With r2SCAN, we obtain for PtRu2Ta (P4/mmm, #123) a ρλ along the worst axis of 10.4 ×10⁻¹⁶ Ω m². With r2SCAN+D3(BJ), we obtain for Sn3TiSe8 (P2/m, #10) (+1.2% uniaxial strain along [100]) a lowest Γ-point phonon frequency excluding acoustic modes (imaginary reported as negative) of -86.38 cm-1. With r2SCAN+rVV10, we obtain for ThH2-structured Pt2Si(112) covered by CoAl(110) a film–substrate separation of 1.97 Å. With HSE06, we obtain for In8PAs6Sb (R3m, #160) a calculated bandgap of 0.0 eV. Calculations on PtNbTe5 (Cmcm, #63) with r2SCAN+rVV10 yield a density of states at the Fermi level of 0.21 per eV per atom. Calculations on CaLi2GeO4 (I-42m, #121) with r2SCAN yield a V_zz at the O nucleus of 7.78 ×10²¹ V/m², an oxygen electric field gradient (EFG) asymmetry parameter of 0.20, an O quadrupolar coupling magnitude of 4.81 MHz and a maximum oxygen nuclear quadrupole resonance (NQR) frequency of 1.43 MHz. Calculations on Pt3AuZn6 (P21/m) with r2SCAN yield an average Bader volume of Pt of 19.2 Å3, an average Bader volume of Au of 19.2 Å3 and an average Bader volume of Zn of 11.3 Å3. Calculations on MoO2(010) [P21/c] deposited on Bi2Se3(0001) [R-3m] with r2SCAN+rVV10 (remark: this method failed a lab check: work of separation) yield an ideal work of separation of 0.22 J/m^2.